DFT results

Compound, Symmetry, System, Functional, Result
tetragonal ClPrTe, "P4/nmm, #129", temp. 600 K, r2SCAN+rVV10, lattice contribution to the thermal conductivity 2.2 W/m·K; monoisotopic lattice thermal conductivity 2.2 W/m·K; κ_lat (grain size 100 nm) 1.9 W/m·K; lattice thermal diffusivity (D_lat) 1.5 mm²/s; C_V 1.49 MJ/(m³ K); heat-capacity-weighted anharmonic linewidth-to-frequency ratio in percent 3.7
LiAgIn2Se4, P2/m, "neutral In vacancy, In-rich", r2SCAN+rVV10, formation energy 2.60 eV